Simulation summary

Formula	Space group	System	Method	Remark	Result	observed
InGa5Sb6	P3m1, no. 156	-3% (10-10) biaxial strain	r²SCAN	-	volume 29 Å³/atom	-
Ba3CeMgS6	R-3c	-	r2SCAN+rVV10	-	net magnetic moment 0.0 μB/atom	-
C15H13Cl3EuN3O	P-1, no. 2	-	r2SCAN+rVV10	-	computed least direct gap 0.14 eV	-
RbIO4	I41/a	-	HSE06	-	computed least direct gap 4.58 eV; computed band gap with spin-orbit coupling 4.57 eV; computed least direct gap with spin-orbit coupling 4.58 eV	-
BaZnVF7	P2_1/c, no. 14	-	r2SCAN+U	-	electron density of states mass 16 m_e; effective density of conduction states at 300 K 1.6e+21 per cm³; distance to the next conduction band of its spin 0.00 eV; distance to the conduction bottom of the other spin 1.24 eV; hole density of states mass 18 m_e; effective density of valence states at 300 K 1.9e+21 per cm³	-
magnesium metasilicate (MgSiO3)	Ibam, no. 72	-	G0W0+BSE	-	binding energy of the lowest direct exciton 1.329 eV; energy of the lowest bright exciton 6.601 eV; refractive index at 589 nm with excitons 1.500	MgSiO3 (clinoenstatite, P21/c): refractive index = 1.66 (at 589 nm)
V2CoNiIr2Al2	P-4m2, no. 115	-	r²SCAN	-	states at Fermi level with spin-orbit coupling 0.52 per eV per atom; cohesive energy with spin-orbit coupling 5.44 eV/atom	-
selenium dioxide (SeO2)	P2_12_12_1, no. 19	absolute temperature 300 K	r2SCAN+rVV10	-	cubic forces at classical thermal displacements percent of harmonic 15; four phonon percent of heat carrying phonons scattering 16; tunnelling percent of conductivity 10	-
Ni2SnSb	P-6m2	-	r²SCAN	-	field gradient Vzz (Sb) 8.65 ×10²¹ V/m²; field gradient's asymmetry (Sb) 0.00; quadrupole coupling size (Sb) 114 MHz; highest NQR line (Sb) 34.1 MHz	-
a-B0.56Zn0.21Si0.15K0.08O1.39	-	-	r2SCAN+rVV10	a learned potential made the glass	density 2.710 g/cm³; Young's modulus 41.268 GPa; mean coordination of the cations 3.856; mean bond length 1.809 Å; formation energy -2.424 eV/atom	-
LaNiSn3	Cmmm, no. 65	-	r²SCAN	-	shear modulus 47.7 GPa; Young's modulus 119 GPa; Poisson ratio 0.25; density 7.53 g/cm³; hydrostatic bulk modulus 76.9 GPa; universal anisotropy index 0.15	-
LaRhSbO6	P312	-	r2SCAN shifted to the HSE06 gap	-	refractive index at 589 nm (across c) 2.75; refractive index at 589 nm (along c) 2.35	-
BaSn4	Cmcm, no. 63	(1 1 1) slab	r²SCAN	-	surface energy 0.4 J/m2	-
AcReO4F2	P1	-	HSE06	-	computed least direct gap 5.83 eV; computed band gap with spin-orbit coupling 5.67 eV; computed least direct gap with spin-orbit coupling 5.77 eV	-
Cs3Y(BO3)2	P-3m1	-	r²SCAN	-	electron density of states mass 0.63 m_e; effective density of conduction states at 300 K 1.2e+19 per cm³; distance to the next conduction band 1.26 eV; hole mass 2.6 m_e; hole density of states mass 4.2 m_e; effective density of valence states at 300 K 2.2e+20 per cm³	-
ZrOs on 6H-SiC(000-1)	-	-	r2SCAN with HSE06 band edges	this method failed its lab check	electron barrier 1.32 eV; hole barrier 1.58 eV	-
CuZn2AlS4	I-42m	Ni on Zn's site, in the growth that favours it most	r2SCAN with HSE06 band edges	-	formation energy with Fermi level at valence band top (charge +2) 0.33 eV; formation energy with Fermi level at valence band top (charge +1) -0.24 eV; formation energy with Fermi level at valence band top (charge 0) 0.28 eV; formation energy with Fermi level at valence band top (charge -1) 2.20 eV; formation energy with Fermi level at valence band top (charge -2) 5.53 eV	-
Rb2As2P	Fmmm, no. 69	-	r²SCAN	-	r2SCAN gap without the coupling 0.72 eV	-
Ag2WSe4	I-42m, no. 121	-	r2SCAN+rVV10	-	volume 27 Å³/atom	-
tin disulfide (SnS2)	Fd-3m, no. 227	pressurized to 3 GPa	PBEsol+D3(BJ)	-	volume 21 Å³/atom	-
Sc6PtSb2	P-62m	-	r²SCAN	-	wavelength (dip in reflectance) 500 nm; reflectance (dip in reflectance) 35 %	-
Na2CaNiF6	P2_1/c, no. 14	-	r2SCAN+U	-	formation energy -3.1 eV/atom	-
CH3NH3AsO2·H2O	P2_1, no. 4	-	r2SCAN+rVV10	-	electron mass (along b) 0.99 m_e; electron mass (at 7° from the normal to the bc plane) 3.5 m_e; electron mass (at 7° from c) 10 m_e	-
Ag2CuSbSe4	I-42m, no. 121	-	PBEsol	-	lowest optical phonon at the zone centre (negative if imaginary) 39.53 cm⁻¹; mean lattice thermal conductivity at 300 K 1.234 W/(m K); lattice thermal conductivity across the c axis at 300 K 1.259 W/(m K); lattice thermal conductivity along the c axis at 300 K 1.185 W/(m K); mean lattice thermal conductivity at 300 K with a single isotope of each element 1.238 W/(m K)	-